Simulation summary

AgCuEuGe2 [F222, orthorhombic]
functional: MACE-MPA-0 (machine-learned potential)
cell volume (20 atoms): 398.5 Å³

Ag2GeHgS2Se2 [Pmn21, orthorhombic]
functional: HSE
cell volume: 401.3 Å³
number of atoms in the cell: 16

YCd [Pm-3m]
functional: GGA-PBEsol
cell volume: 50.17 Å³
number of formula units Z: 1
volume per atom: 25.08 Å³

AlLa2Rh3 [R-3m, rhombohedral]
functional: r²SCAN
cell volume (hexagonal axes, 18 atoms): 345.1 Å³

AlVO4 [R-3]
functional: r2SCAN+rVV10
cell volume (hexagonal axes, 36 atoms): 421.2 Å³
volume per atom: 11.70 Å³

fcc copper
functional: RPBE
cell volume: 49.75 Å³
number of atoms in the cell: 4

FeGa2Rh3 [P4/mmm, tetragonal]
functional: PET-OMat-S (machine-learned potential)
cell volume (Z = 1): 82.98 Å³

Pb2S3Sn [Immm, orthorhombic]
functional: AM05
cell volume (12 atoms): 308.6 Å³

hexagonal diamond silicon
functional: HSE
cell volume: 80.44 Å³
number of atoms in the cell: 4

germanium tetrachloride (GeCl4) [P21/c, monoclinic]
functional: vdW-DF-cx
cell volume: 632.2 Å³
number of formula units Z: 4
volume per atom: 31.61 Å³

AgCo4InSe8 [F-43m, cubic]
functional: r²SCAN
cell volume (Z = 4): 1106 Å³

NiTi3 [P4/mmm, tetragonal]
functional: r2SCAN+rVV10
cell volume (Z = 1): 59.93 Å³
volume per atom: 14.98 Å³

AlPt3 [I4/mmm, tetragonal]
functional: r²SCAN
cell volume (8 atoms): 119.2 Å³

Cd4BeSe5 [I-4]
functional: r2SCAN+rVV10
cell volume: 512.4 Å³
number of formula units Z: 2

Ba3N3Ta [Cmcm, orthorhombic]
functional: r²SCAN
cell volume: 653.1 Å³
number of atoms in the cell: 28

Fe3V5 [Cmmm, orthorhombic]
functional: GGA-PBEsol
cell volume: 185.6 Å³
number of formula units Z: 2